[Boltzmann equation in r2SCAN+U+rVV10] rhombohedral AlMoF₆ [R32, rhombohedral] (remark: without scattering by spins): r2SCAN+U BTE phonon thermal conductivity κph in the direction of poorest heat conduction at 300 K = 5.65 W m⁻¹ K⁻¹, κL,max/κL,min at 300 K from the r²SCAN+U phonon BTE = 1.57, isotropic average of κph (300 K, r²SCAN+U including dispersion interactions) = 6.7 W m⁻¹ K⁻¹